Calculated properties

tetragonal InTlSe<sub>2</sub>; derived from AMSET without the carriers' screening of phonons (r2SCAN's bands fitted to HSE06's, with spin-orbit coupling), and from the phonons' Boltzmann equation (r2SCAN+rVV10); dimensionless figure of merit at 600 K, optimized over hole concentration, with the phonon thermal conductivity scaled from 300 K 0.381
LiZr2Rh2CuPbSn (R3m), temperature: 600, bands: hse06, carriers: holes, doping: 19; derived from AMSET without the carriers' screening of phonons (r2SCAN's bands fitted to HSE06's, with spin-orbit coupling), and from the phonons' Boltzmann equation (r2SCAN+rVV10); dimensionless figure of merit at 600 K, optimized over hole concentration, with the phonon thermal conductivity scaled from 300 K 2.69
SrAgTeF (P4/nmm); derived from AMSET without the carriers' screening of phonons (r2SCAN's bands fitted to HSE06's, with spin-orbit coupling), and from the phonons' Boltzmann equation (r2SCAN+rVV10); dimensionless figure of merit at 600 K, optimized over hole concentration, with the phonon thermal conductivity scaled from 300 K 0.299